Simulation summary

Crystal; Symmetry; Case; Theory; Remark; Result
Rb2AgHgBr5 (rubidium silver mercury bromide); Cmc21; -; r2SCAN+rVV10; -; "energy above the convex hull 22 meV/atom; cohesive energy 2.60 eV/atom; calculated density 5.10 g/cm^3; formation energy with SOC -1.158 eV/atom"
MnIn2F6; P-1; -; HSE06+D3; the magnetic order is undecided; "highest magnetic moment on any atom 4.16 Bohr magnetons; μ0M 0.00 T; energy change from FM to the most stable non-FM ordering -1 meV per magnetic atom"
WSi31 (tungsten silicide); Cm; -; r2SCAN; -; "calculated density 2.69 g/cm^3; energy relative to competing phases 156 meV/atom; cohesive energy 4.65 eV/atom"
ordered In0.5Ga0.5CrO3; R3; -; r2SCAN+U; -; "5s orbital population per In atom (occupied states) 0.5; occupied In 5s band centre relative to the VBM -5.65 eV; 5p orbital population per In atom (occupied states) 0.7; occupied In 5p band centre relative to the VBM -4.23 eV; 4s orbital population per Ga atom (occupied states) 0.5; occupied Ga 4s band centre relative to the VBM -6.26 eV"
Nowotny–Juza AsCdLi; -; -; r2SCAN; -; "binding energy Eb of the Frohlich hole polaron 13 meV; large-polaron binding energy for electrons 4 meV"
Ga3BP3Sb; Amm2; -; TM; -; cell volume per atom 19 Å3/atom
Cu3MgScSe4 (copper magnesium scandium selenide); P-43m; -; r2SCAN; -; mean energy of the longitudinal polar phonons 29 meV
InPO4·2H2O; P21/c; -; r2SCAN; -; "average QTAIM charge of In 2.13 e; average QTAIM charge of H 0.65 e; average QTAIM charge of P 3.88 e; average QTAIM charge of O -1.43 e"
La3N2Sb; Pmmn; -; r2SCAN; -; bulk modulus B0 69 GPa
GdNiSb2 (gadolinium nickel antimonide); P4/nmm; -; r2SCAN; -; "width of the hyperbolic region 0.00 eV; average interband dielectric loss factor ε″ over the 800–2500 nm band 36"
ordered ZnSn0.5Ge0.5P2; I-4; -; HSE06; -; calculated smallest direct band-gap energy Eg,dir 2.01 eV
CdLi2Se3SiTe; Cm; -; HSE03; -; "calculated Eg (direct) 2.300 eV; harmonic mean of the directional hole effective masses 0.976 mₑ"
LiGaGeO4; Imma; -; HSE06; -; "calculated smallest direct band-gap energy Eg,dir 5.43 eV; bandgap calculated with spin–orbit coupling (SOC) 5.38 eV; calculated density 5.15 g/cm^3; energy relative to competing phases 34 meV/atom"
Ca3F7 (calcium fluoride); C2/m; -; r2SCAN; -; net magnetic moment μ 0.1 μB/atom
rock salt AsDy; -; -; HSE06; -; "intrinsic carrier conc. (T = 300 K) 2.7e+20 cm⁻³; intrinsic carrier conc. (T = 600 K) 2.8e+20 cm⁻³; intrinsic carrier conc. (T = 900 K) 3.1e+20 cm⁻³"
Hf2Mn3Ge; R-3m; -; r2SCAN; -; "average Bader volume of Hf 15.5 Å3; average Bader volume of Mn 14.9 Å3; average Bader volume of Ge 18.6 Å3"
Zr-In compound Zr4In5; I4/mmm; -; r2SCAN with the coupling to phonons; -; linear specific heat coefficient γel (r2SCAN, incl. any SOC correction) 32.57 mJ/(mol K²)
Hf-Rh-Pt compound HfRhPt6; P4/mmm; -; r2SCAN; -; "electronic density of states N(EF) with SO coupling 0.89 per eV per atom; cohesive energy with SOC 5.80 eV/atom"
Co-Pd compound CoPd8; I4/mmm; -; r2SCAN; -; "ratio of absorption cross-section to particle volume for a small sphere suspended in water at wavelengths of 400 to 700 nm 14 μm²/μm³; ratio of absorption cross-section to particle volume for a small sphere suspended in water at wavelengths of 700 to 1350 nm 3.1 μm²/μm³"
BaY2F8 (barium yttrium fluoride); C2/m; -; r2SCAN; -; "5p orbital population per Ba atom (occupied states) 5.9; occupied Ba 5p band centre relative to the VBM -8.45 eV; 4d orbital population per Y atom (occupied states) 0.9; occupied Y 4d band centre relative to the VBM -2.26 eV; 2p orbital population per F atom (occupied states) 5.6; occupied F 2p band centre relative to the VBM -1.41 eV"
MgHgO2; R-3m; holes; r2SCAN+SOC; -; "peak relaxation-time-normalized power factor at 300 K 16 ×10¹⁰ W/(m K² s); peak relaxation-time-normalized power factor at 600 K 46 ×10¹⁰ W/(m K² s); peak relaxation-time-normalized power factor at 900 K 73 ×10¹⁰ W/(m K² s)"
ordered In0.25Al0.75N; Pmn21; -; HSEsol; -; net magnetic moment μ 0.0 μB/atom
double perovskite DyNbO6Sr2; -; missing Nb atom (v_Nb); DD-RSH-CAM; 4f levels left out; "(3−/−) level relative to the valence band maximum 3.18 eV; (3−/−) level's depth below the conduction band minimum 2.98 eV; (5−/3−) level relative to the valence band maximum 3.22 eV; (5−/3−) level's depth below the conduction band minimum 2.94 eV"
Y4IrSe3 (yttrium iridium selenide); Cmmm; -; r2SCAN; metallic, and in good metals electrons carry most of the heat; "K/μ 1.75; speed of longitudinal sound waves 4.36 km s⁻¹; transverse elastic wave velocity vt 2.49 km s⁻¹; mean acoustic wave velocity 2.76 km s⁻¹; Debye temperature θD 283 K; minimum lattice thermal conductivity 0.61 W/m-K"
Ba2Ga2Al2Se5S3; P1; -; PBEsol; -; "harmonic mean of the directional hole effective masses 0.622 mₑ; Hill-averaged shear modulus GH 17.25 GPa; VRH Young's modulus 43.79 GPa; frequency of the highest optical mode at Γ in the computed cell 446.1 cm-1; enthalpy of mixing ΔH_mix from the P4/nbm end members BaGaAlS4 and BaGaAlSe4 5.290 meV/atom; polycrystalline Poisson's ratio ν (Hill average) 0.269"
(100) AsNSr3 surface; Pnma; terminated by 2 Sr over As, from the bulk band edges; r2SCAN+rVV10; The ionisation energy lies outside the usual range, so it may be wrong; surface electron affinity (EA) 0.6 eV
Bi; Cmcm; -; r2SCAN+rVV10; -; "L* 91; CIELAB a* 0.00; b* coordinate in CIELAB colour space 2; CIELAB chroma 2"
RbEu2F7 (rubidium europium fluoride); Cmmm; -; r2SCAN; -; net magnetic moment μ 0.0 μB/atom
As4GeNa8; Fd-3m; As self-interstitial (As_i), at the allowed chemical potentials that minimize its formation energy; r2SCAN with HSE06 band edges; -; "E_form at the VBM (q = +1) 0.55 eV; E_form at the VBM (q = 0) 1.12 eV; E_form at the VBM (q = -1) 1.97 eV"
F6RbSb; Fm-3m; -; PBEsol; -; lowest ω_opt(Γ) (< 0 if imaginary) -29.44 cm-1
Ba3MnHf2O9; P-3m1; -; r2SCAN+U; -; "energy above the convex hull 33 meV/atom; calculated density 7.90 g/cm^3; formation energy with SOC -3.316 eV/atom"
silicon (001) covered by Sr5Ge3; -; -; r2SCAN with HSE06 band edges; -; "Ec − EF at the interface 0.16 eV; EF − Ev at the interface 0.96 eV"